Task: estimate the r²SCAN result for ScNbO4 (I4_1/a, #88).
Answer: hole eff. mass (ab plane) 2.2 m0 and hole effective mass along the c axis 3.3 m0

Q: What does r2SCAN with HSE06 band edges give for fluorine at the oxygen position in PbZrO3 (Pbam, #55) (site 4g at 0.2 0.9 0, in the growth that favours it most) (remark: further charges may be stable)?
A: The E_f(q = +1, EF = E_VBM) is -1.88 eV and the E_f(q = -1, EF = E_VBM) is 5.23 eV.